Calculated properties

## Ca2PtSe (space group P4/mmm)
HSE06 results
effective mass of electrons: 0.17 m0

## fresnoite-type (NH4)2V3O8
r2SCAN+U+rVV10 results
electron eff. mass (ab plane): 7.4 m0
electron effective mass along c: 27 m0

## UV2O6 (space group P-31m)
r2SCAN+U results
C11: 303 GPa
C12: 175 GPa
C13: 169 GPa
C33: 282 GPa
C44: 105 GPa
C15: 6.4 GPa

## AgCuAl2S4 (space group I-42m), Ag vacancy, in the growth that favours it most
r2SCAN with HSE06 band edges results
formation energy (charge 0, Fermi level at VBM): 0.56 eV
formation energy (charge -1, Fermi level at VBM): 0.81 eV

## Ba3ZnO4 (space group Amm2)
DD-r2SCANH results
theoretical minimum direct band gap: 4.058 eV

## Zr4AuIn3 (space group P4/mmm), (102) face
r2SCAN+rVV10 results
γ_surf: 1.82 J/m2

## Rb2NiCl6 (space group Fm-3m)
r2SCAN+U+rVV10 results
shear modulus of elasticity: 10.8 GPa
modulus of elasticity: 27.5 GPa
Poisson's ratio ν: 0.27
mass density: 3.26 g/cc
bulk modulus: 19.7 GPa
AU: 0.44

## CaZrO3 (space group I4/mcm)
HSE06 results
theoretical electronic band gap: 5.36 eV

## AgCuIn10S16 (space group P-4m2)
r2SCAN results
Pugh's ratio B/G: 2.92
vl: 4.74 km/s
speed of sound (transverse waves): 2.30 km/s
average sound velocity: 2.58 km/s
TD: 272 K
minimum lattice contribution to the thermal conductivity: 0.65 W/(m·K)

## CeInSn2Br8 (space group P2/m)
r2SCAN+U results
hole effective density of states (Nv) at 300 K: 3.9e+19 cm⁻³
E(VB) − E(VB−1) in the spin channel of the valence-band maximum: 0.33 eV
absolute energy difference between the majority- and minority-spin VBMs: 0.00 eV

## SrLa2SbN (space group P4/mmm)
r2SCAN+rVV10 results
mean Bader atomic volume of strontium: 19.2 Å^3
mean Bader atomic volume of lanthanum: 24.7 Å^3
mean Bader atomic volume of antimony: 46.9 Å^3
mean Bader atomic volume of nitrogen: 15.8 Å^3

## Fm-3m HfO2(110) on Ia-3 In2O3(110)
r2SCAN+rVV10 with HSE06 band edges results
valence-band offset (film minus the substrate): 0.512 eV
conduction-band offset (film minus the substrate): 3.34 eV

## AgIrF6 (space group I-4m2)
r2SCAN results
formation enthalpy: -1.55 eV/atom

## La2Mg3Rh2 (space group C2/m)
r2SCAN results
perceptual lightness L*: 79
a* (CIELAB colour): 0.00
colour coordinate b*: 2
C*ab: 2

## Eu4Bi3 (space group I-43d)
r2SCAN+rVV10 results
Eu 5d partial density of states at the Fermi level per eV per Eu atom: 0.20
Eu 4f partial density of states at the Fermi level per eV per Eu atom: 1.87
Bi 6s partial density of states at the Fermi level per eV per Bi atom: 0.008
Bi 6p partial density of states at the Fermi level per eV per Bi atom: 0.37

## HfPd6In5 (space group Cmmm)
r2SCAN results
mean atoms-in-molecules (AIM) charge on Hf: 1.78 e
mean atoms-in-molecules (AIM) charge on Pd: -0.75 e
mean atoms-in-molecules (AIM) charge on In: 0.54 e